Simulation summary

We ran SevenNet-0+D3(BJ) (machine-learned potential) on BiSb$_{3}$SeTe$_{5}$ [Cm, #8] and found that its volume of the unit cell is 622.2 Å³ and its number of atoms in the cell is 20.